Calculations on the (111) surface of CsVN2 in Fd-3m with r²SCAN (remark: may be polar) yield a surface energy γ of 1.14 J/m2.
Calculations on Sn5Se4Te in I4/mmm with LDA yield a cell volume per atom of 26.7 Å^3/atom.
With r2SCAN+rVV10 shifted to the HSE06 gap, we obtain for ScCuTlCl6 in C2 a 589 nm refractive index along an indicatrix axis inclined at 42° to a of 1.91, a refractive index at 589 nm for light polarized along b of 2.07 and a 589 nm refractive index for polarization 48° off the c-axis of 2.22.
With DSH, we obtain for C3HClTe3 in P2_1/c (at 6 GPa) a computed electronic band gap of 1.05 eV.